formula; symmetry; case; functional; remark; result
trigonal Cs3KO6Te2; P-3m1; -; r²SCAN+rVV10; -; effective mass of electrons 1.50 m0
trigonal Ba3O14P2TeZn3; P321; -; r2SCAN; -; "Ba RMS displacement per axis at 298 K 0.094 Å; Zn RMS displacement per axis at 298 K 0.092 Å; P RMS displacement per axis at 298 K 0.078 Å; Te RMS displacement per axis at 298 K 0.079 Å; O RMS displacement per axis at 298 K 0.110 Å"
triclinic B2In2MgO6; P-1; -; r2SCAN; -; "rms displacement of Mg along the a axis at 298 K 0.083 Å; r.m.s. amplitude of vibration of magnesium parallel to the b axis at 298 K 0.080 Å; rms vibrational amplitude of magnesium in the c direction at 298 K 0.087 Å; rms displacement of In along the a axis at 298 K 0.083 Å; r.m.s. amplitude of vibration of indium parallel to the b axis at 298 K 0.087 Å; rms vibrational amplitude of indium in the c direction at 298 K 0.104 Å"
monoclinic FO3Tc; P2_1/c; absolute temperature 300 K; r²SCAN+rVV10; -; "κL,a 1.1 W/m-K; phonon thermal conductivity parallel to c 2.0 W/m-K"
rhombohedral Ca2O6SnZr; R3; -; r2SCAN; signs depend on the cell's orientation; "clamped-ion electro-optic coefficient r33 0.63 pm/V; clamped-ion electro-optic coefficient r22 -0.28 pm/V; clamped-ion electro-optic coefficient r11 0.02 pm/V; clamped-ion electro-optic coefficient r13 0.00 pm/V; clamped-ion electro-optic coefficient r51 0.00 pm/V; clamped-ion electro-optic coefficient r41 0.00 pm/V"
Ba13CaAcBi7In6O42; R3; -; r²SCANh; -; "density 7.57 g/cm^3; energy relative to the most stable decomposition products 26 meV atom⁻¹"
Na5Mo2F13; C2/m; -; r²SCAN+U; -; "formation energy relative to the convex hull 0.0 meV atom⁻¹; density 3.59 g/cm^3"
Cmcm La3TaO7(110) on R-3m SnSb2Te4(0001); -; -; r²SCAN+rVV10; -; "work of separation W_sep 0.339 J m⁻²; shortest distance across the interface 2.54 Å; interface dipole potential -0.616 eV"
monoclinic B2O5Th; C2/c; p-type conduction; HSE06 with spin–orbit coupling; -; "thermopower at 900 K for a doping level of 1e+18 cm⁻³ 790 μV/K; thermopower at 900 K for a doping level of 1e+19 cm⁻³ 592 μV/K; thermopower at 900 K for a doping level of 1e+20 cm⁻³ 394 μV/K; thermopower at 900 K for a doping level of 1e+21 cm⁻³ 194 μV/K"
orthorhombic LiNpO3Rb; Cmcm; -; r²SCAN+U; -; "n(Rb 4p) per atom summed over filled states 5.9; mean energy of the filled rubidium 4p states measured from the valence band edge -11.31 eV; n(Np 6d) per atom summed over filled states 1.5; mean energy of the filled neptunium 6d states measured from the valence band edge -3.96 eV; n(Np 5f) per atom summed over filled states 3.8; mean energy of the filled neptunium 5f states measured from the valence band edge -1.15 eV"
Ag(111)/TlCl(110) interface; -; -; r²SCAN+rVV10; this method failed a lab check: work of separation; work of separation W_sep 0.733 J m⁻²
tetragonal NiRuSc6; I4/mmm; -; r2SCAN; -; "real part of the dielectric constant at a wavelength of 633 nm 0.43; imaginary relative permittivity (2nk) at 633 nm 13"
tetragonal In2MoO6; P4_2/mnm; absolute temperature 300 K; r2SCAN; -; "phonon frequency below which 50% of the heat is carried 73 cm-1; phonon frequency below which 90% of the heat is carried 178 cm-1"
tetragonal As4CrPt3Sr2; P-4m2; -; r2SCAN; -; resistivity–mean free path product along the worst axis 65.4 ×10⁻¹⁶ Ω m²
rhombohedral AuI2Rb; R-3m; -; HSE06; -; theoretical bandgap energy 4.2 eV
BiPt4Te8; R-3m; -; r²SCAN+rVV10; -; "real part of the dielectric constant at a wavelength of 633 nm -3.5; imaginary relative permittivity (2nk) at 633 nm 21"
tetragonal Cu5In2Ti; P4/mmm; -; r2SCAN; -; g(EF) 0.33 per eV per atom
GaAlSb2; P-4m2; -; r²SCAN+rVV10; -; "linear strain along a (%) per 1% increase in volume 0.34; percent change in lattice parameter c per 1% change in volume 0.32"
monoclinic Ni5Pt2; C2/c; -; r2SCAN; -; "n(Ni 3d) per atom summed over filled states 8.8; normalized first moment of the occupied Ni 3d projected density of states about EF -2.14 eV; n(Pt 5d) per atom summed over filled states 9.0; normalized first moment of the occupied Pt 5d projected density of states about EF -3.90 eV"
wurtzite GaN; P6_3mc; boron-boron pair (B_Ga–B_Ga); HSE06; shallow levels aren't counted; "highest stable q 1 e; minimum stable charge 0 e"
rhombohedral AlGaLa2O6; R-3; -; HSE06; -; theoretical direct band gap 5.84 eV
tetragonal Ge7InTi4; I-4m2; -; r2SCAN; -; "G 76.4 GPa; tensile modulus 187 GPa; Poisson ratio 0.23; density 6.80 g/cm^3; bulk modulus (K) 113 GPa; AU 0.18"
cubic AlCs3H6; Fm-3m; -; r2SCAN; -; "shortest Al–H distance 1.77 Å; shortest Cs–H distance 2.83 Å"
tetragonal As2O4Zn; P4_2/mbc; -; a calculation of effective masses (r²SCAN on HSE06's structure, without spin-orbit coupling); -; "abs(Ec↑ − Ec↓) 0.00 eV; energy of the next band above the CBM at the same k-point, relative to the CBM 0.22 eV; minimum splitting between the top two valence bands near the VBM 0.00 eV; minimum eigenvalue of the hole effective-mass tensor 1.21 m0; hole effective mass in the heaviest direction 2.38 m0; energy separation between the VBM and the opposite-spin valence band edge 0.00 eV"